DFT results

monoclinic manganese aluminum telluride (MnAlTe4) (space group P2/m, monoclinic) was studied in r²SCAN+rVV10, where its Mn 3d electron count per atom (filled states) equals 5.5, its manganese 3d band centre (filled states only, Fermi level at zero) equals -3.24 eV, its Al 3p electron count per atom (filled states) equals 2.0, its Te 5s electron count per atom (filled states) equals 1.8, its tellurium 5s band centre (filled states only, Fermi level at zero) equals -10.98 eV and its Te 5p electron count per atom (filled states) equals 4.3.
SrBi2O4(100) [C2/m] on a BN(110) [F-43m] substrate was studied in r²SCAN+rVV10, where its work of separation (WoS) equals 0.810 J m⁻², its smallest cross-interface atomic separation equals 1.46 Å and its interface dipole potential step ΔV equals -2.99 eV.
Within r²SCAN, hexagonal Sc-Hf-Ti compound ScHfTi (space group P-6m2, hexagonal) is found to have a magnetic moment at the Sc site of -0.05 μ_B, a magnetic moment at the Hf site of -0.08 μ_B and a magnetic moment at the Ti site of 0.59 μ_B.
The 151Eu Mössbauer resonance in monoclinic strontium europium iodide (SrEuI4) (space group P2/m, monoclinic) was studied in r²SCAN+rVV10, where its isomeric shift of Eu referred to EuF3 equals -13.5 mm/s, its eQV_zz(Eu) equals 2.59 mm/s, its Eu-site Vzz equals 2.06 ×10²¹ V/m² and its EFG asymmetry (Eu) equals 0.02.
tetragonal gold antimonide (AuSb) (space group I4/mmm, tetragonal) was studied in GGA-PBEsol, where its E_form equals -0.02 eV per atom.
Within r²SCAN, orthorhombic Ca-Au-Al compound CaAu10Al2 (space group Fmmm, orthorhombic) is found to have a Ca-site Vzz of 2.62 ×10²¹ V/m², an EFG asymmetry (Ca) of 0.00, a magnitude of CQ(Ca) of 2.59 MHz, a position of the highest-frequency peak in the calcium NQR spectrum of 0.555 MHz, an Al-site Vzz of 0.72 ×10²¹ V/m² and an EFG asymmetry (Al) of 0.41.
monoclinic W2SeS2Te (space group Cm, monoclinic) was studied in r²SCAN+rVV10, where its wavenumber of the lowest-lying optical phonon at the Brillouin zone centre (negative if imaginary) equals 19.95 cm-1.
Within r²SCAN+rVV10 with HSE06 band edges, a selenium monovacancy (V_Se) in orthorhombic potassium copper niobium selenide (KCu2NbSe4) (space group Ama2, orthorhombic) (4b (0.25 0.29 0.49), allowed μi giving the lowest defect E_form) (remark: further charges may be stable) is found to have a defect formation energy at the valence band maximum (q = +2) of 2.09 eV, a defect formation energy at the valence band maximum (q = +1) of 1.86 eV, a defect formation energy at the valence band maximum (q = 0) of 2.76 eV and a defect formation energy at the valence band maximum (q = -1) of 4.82 eV.
Within r²SCAN, a pair made of a zinc-on-aluminum substitution and a silicon-on-aluminum substitution (Zn_Al–Si_Al) in wurtzite aluminium nitride (space group P63mc, hexagonal) is found to have a ΔE relative to the closest pair (lowest found, q = 0, d = 4.37 Å) of 0.24 eV.
EuCo3O6 (space group C2/m) was studied in HSE, where its calculated minimum direct band gap equals 2.15 eV.
Within N12-SX, the (110) surface of cubic Mg-Sc-Ga compound MgScGa (space group F-43m, cubic) (film thickness 6.8 Å) (remark: doubtful: it includes the strain energy of another functional's geometry) is found to have an E_surf of 1.26 J m⁻².
Within r²SCAN+rVV10 shifted to the HSE06 gap, KDy2Cl7 (space group P21/c) is found to have an index of refraction at 589 nm almost perpendicular to the ab-plane of 1.78, a refractive index along the b axis at 589 nm of 1.81 and a refractive index at 589 nm in a direction 5° from the a axis of 1.81.
hexagonal BaZnBO3F (space group P-6, hexagonal) was studied in r²SCAN (remark: without LO-TO splitting), where its maximum zone-center phonon frequency (no LO-TO splitting) equals 1252 cm-1.
Within r²SCAN+U+rVV10, Fe2O3·5H2O (space group C2) is found to have a net magnetization of 0.00 μB/atom.
trigonal ordered HfSe1.5Te0.5 (space group P3m1, trigonal) (uniaxial strain ε = -0.75% along [1-100]) was studied in r²SCAN+D3(BJ) (remark: without LO-TO splitting), where its maximum zone-center phonon frequency (no LO-TO splitting) equals 225 cm-1.
BaLa2O4 (space group Fd-3m) was studied in r²SCAN+rVV10, where its electron DOS mass equals 0.53 m_0, its density of states effective mass of holes mdh equals 3.67 m_0, its minimum energy separation to the next conduction band for states near the CBM equals 0.26 eV, its minimum directional electron effective mass equals 0.54 m_0, its effective electron mass mn* in the direction of largest mass equals 0.54 m_0 and its energy separation between the CBM and the opposite-spin conduction band edge equals 0.00 eV.
Within r²SCAN + spin-orbit coupling, conduction electrons in monoclinic potassium barium copper sulfide (K3BaCu7S6) (space group C2/m, monoclinic) (remark: The undoped crystal's own electrons and holes change the coefficient by 10 μV/K or more up to 10¹⁹ per cm³ at 600 K and up to 10²⁰ at 900 K, and the second set's often at heavier doping and lower temperature too. Those values hang on the gap, and on giving electrons and holes the same relaxation time. r2SCAN usually makes a gap too narrow. HSE06 gives these bands a gap of 1.12 eV) is found to have a 900 K Seebeck coefficient when doped to 1e+18 carriers per cubic centimeter of -111 μV K⁻¹, a 900 K Seebeck coefficient when doped to 1e+19 carriers per cubic centimeter of -145 μV K⁻¹, a 900 K Seebeck coefficient when doped to 1e+20 carriers per cubic centimeter of -174 μV K⁻¹ and a 900 K Seebeck coefficient when doped to 1e+21 carriers per cubic centimeter of -42 μV K⁻¹.
tetragonal strontium lanthanum selenide (SrLa2Se4) (space group I-42d, tetragonal) was studied in r²SCAN+rVV10 and r²SCAN, where its most intense Raman peak equals 113 cm-1, its percentage of the total Raman spectral area in the strongest line equals 39, its Raman efficiency of the strongest peak equals 720 ×10⁻⁹ per cm per sr, its total Raman scattering efficiency equals 1900 ×10⁻⁹ per cm per sr and its ⟨ε∞⟩ equals 7.43.
SmCoSi (space group P4/nmm) was studied in r²SCAN (remark: The state that began with all its spins parallel has moments of quite other sizes, and lies 13 meV per spin above this order in r2SCAN, which is far less than in the model. So its spins don't follow the model, and none of these values can be relied on), where its Néel temperature TN with the 4f magnetic moments neglected equals 59 K, its mean-field transition temperature TMF without 4f moments equals 88 K, its magnon energy bandwidth equals 410 meV, its fastest spin-wave speed equals 100 km s⁻¹ and its minimum spin-wave velocity equals 57 km s⁻¹.
Within r²SCAN+rVV10, hexagonal MoWTe2Se2 (space group P-6m2, hexagonal) is found to have an average partial charge on tungsten by Bader partitioning of 0.69 e, an average partial charge on molybdenum by Bader partitioning of 1.10 e, an average partial charge on tellurium by Bader partitioning of -0.33 e and an average partial charge on selenium by Bader partitioning of -0.56 e.
Within r²SCAN+rVV10, a vanadium-on-manganese substitution in tetragonal Mo-Mn-Fe-Al compound MoMnFeAl (space group P4mm, tetragonal) (on 1 of 8 sublattice sites) is found to have a substitution energy of 0.23 eV.
Within r²SCAN + spin-orbit coupling, Ba3Zn6Si4TeO20 (space group C2/m) is found to have a hole-band spin splitting of 0.00 meV, a spin-splitting coefficient αVB of 0.00 eV Å, a CB spin splitting of 0.00 meV and a linear spin-splitting coefficient of the conduction band of 0.00 eV Å.
monoclinic PuCs2Br4Cl2 (space group C2/m, monoclinic) was studied in r²SCAN+U, where its NN Pu–Cl separation equals 2.60 Å, its NN Pu–Br separation equals 2.77 Å and its NN Cs–Br separation equals 3.80 Å.
orthorhombic strontium titanium oxide (SrTi2O5) (space group Pnma, orthorhombic) (start: r²SCAN) was studied in GW (G0W0 from r²SCAN), where its calculated energy gap equals 5.29 eV.
Ag2CdSiSe2S2 (space group C2) was studied in r²SCAN (remark: without LO-TO splitting), where its maximum zone-center phonon frequency (no LO-TO splitting) equals 493 cm-1.
Within r²SCAN, As 3d in chalcopyrite magnesium silicon arsenide (reference: arsenic, in space group 166) is found to have a binding energy with respect to the top of the valence band of 40.06 eV, a XPS chemical shift of -1.64 eV, an initial-state term of the binding energy shift ΔEB of -2.13 eV and a relaxation contribution to the binding energy shift of 0.50 eV.
Within r²SCAN+rVV10 with HSE06 band edges, a Dy2O3(110) [Ia-3]/SnSe(010) [Cmcm] stack (remark: 4f levels left out) is found to have a ΔEv (film relative to the substrate) of -2.77 eV and a ΔEc (film relative to the substrate) of 2.23 eV.
Within HSE, rhombohedral scandium gallium aluminum nitride (Sc3Ga2Al2N7) (space group R3m, rhombohedral) is found to have a calculated energy gap of 1.81 eV.
orthorhombic Y-Pd-Zn compound YPd6Zn5 (space group Cmmm, orthorhombic) was studied in r²SCAN, where its Y 4d projected DOS at the Fermi level (states/eV per Y atom) equals 0.51, its Pd 4d projected DOS at the Fermi level (states/eV per Pd atom) equals 0.12 and its Zn 3d projected DOS at the Fermi level (states/eV per Zn atom) equals 0.007.
Gd2SeCl4 (space group C2/c) was studied in HSE, where its calculated energy gap equals 4.00 eV.
Within r²SCAN, hexagonal Ni6BP2 (space group P-62m, hexagonal) is found to have an electron-phonon interaction constant λel-ph of 0.15, a percentage of the electron-phonon coupling constant λ from the three lowest branches of 32 %, a Tc of 0.00 K, an anisotropic superconducting transition temperature of 0.00 K, a renormalized Sommerfeld coefficient γ0(1 + λep) of 5.2 mJ/(K² mol of formula units) and a total density of states at EF (spin up + spin down) of 0.21 per eV per atom.
Within PBEsol+D3, the (100) surface of monoclinic ZnCa2NAs (space group P21/m, monoclinic) (film thickness 6.3 Å) is found to have a surface electron affinity of 1.27 eV.